First-principles data

Calculations on BaPtAuBiSb (space group P21/m) with r2SCAN+rVV10 yield a number of electrons in occupied 5p states per Sb atom of 3.9 and a centroid of the occupied Sb 5p PDOS (EF = 0) of -3.25 eV.
Calculations on Li3Pd2Ga3 (space group R3m) with DFT-r2SCAN yield a r2SCAN electron-phonon resistivity at 300 K in the lowest-resistivity direction, including any SOC correction of 11.08 micro-ohm cm.
Calculations on HgZnS2(110) surface (space group Pmc21) (terminated by HgZnS2 over HgZnS2, from the bulk band edges) with DFT-r2SCAN yield a surface EA of 4.99 eV.
Calculations on CaPd4In6 (space group I-42m) with DFT-r2SCAN yield an imaginary part of the interband dielectric function at 3 eV of 12 and an imaginary part of the interband dielectric function at 5 eV of 5.0.